ordered Cs1.5Rb0.5Se in P-4m2 by SevenNet-l3i5 (machine-learned potential) => unit cell volume 299.2 Å³, number of atoms in the cell 6
In5NP2Sb2 in R3m by DFT-r2SCAN => unit cell volume (hexagonal axes) 811.9 Å³, number of formula units Z 3
strontium copper oxide Sr2CuO3 in Immm by MS-B86bl => unit cell volume 180.4 Å³, number of formula units Z 2
ZrSSe in P21/m by optPBE-vdW => unit cell volume 151.7 Å³, number of atoms in the cell 6